Calculated properties

Compound & Symmetry & System & Theory & Surface energy [J/m2] \\
\hline
gold vanadium nitride (AuV47N24) & Cm, No. 8 & (110) surface & r2SCAN & 2.75 \\
La-Pt-Hg compound LaPt4Hg & F-43m, No. 216 & (311) surface & LDA & 1.78 \\
ordered Hf1.5Ti1.5C2Bi(0001) slab & P3m1, No. 156 & - & r2SCAN & 0.62 \\
Ti4GeN3(10-12) slab & P63/mmc, No. 194 & - & r2SCAN & 1.91 \\
diopside-type CaMgGe2O6(110) slab & - & - & r2SCAN & 0.93 \\
Ba2As2S5(210) slab & Pca21, No. 29 & terminated by Ba (out of Ba4S2) over S, S (out of AsS3), a half layer of S, AsS2 (out of AsS3), AsS2, Ba3S2 (out of Ba4S2) and As & r2SCAN+rVV10 & 0.47 \\
yttrium aluminum oxide (YAlO3) & Cmcm, No. 63 & (100) surface, terminated by 2 O over Y & r2SCAN & 1.14 \\
Ta2Mo16H3Te24(100) slab & P-1, No. 2 & - & r2SCAN & 0.30 \\
Sc2TeSe2(011) slab & Immm, No. 71 & - & r2SCAN+rVV10 & 0.46 \\
potassium tin hydride (K2SnH6) & Fm-3m, No. 225 & (211) surface & r2SCAN & 0.08 \\
Sr-Pd-In compound SrPdIn4 & Cmcm, No. 63 & (150) surface & r2SCAN & 0.74 \\
Pt-Ni compound Pt5Ni7 & C2/m, No. 12 & (001) surface, 16.4 Å thin film & SevenNet-0 (machine-learned potential) & 2.16 \\